Ti₃Ge (I4̄, tetragonal)
functional: r²SCAN
width of the photon-energy range with indefinite permittivity: 0.00 eV
metric chroma (C*): 3
CIE 1976 lightness (L*): 76
red–green coordinate a*: 0.00
CIELAB yellow-blue coordinate b*: 3
lowest of the three principal plasma energies: 1.25 eV

beta-divanadium nitride
functional: r²SCAN
width of the photon-energy range with indefinite permittivity: 0.00 eV
metric chroma (C*): 3
CIE 1976 lightness (L*): 81
red–green coordinate a*: -1
CIELAB yellow-blue coordinate b*: 3
lowest of the three principal plasma energies: 3.26 eV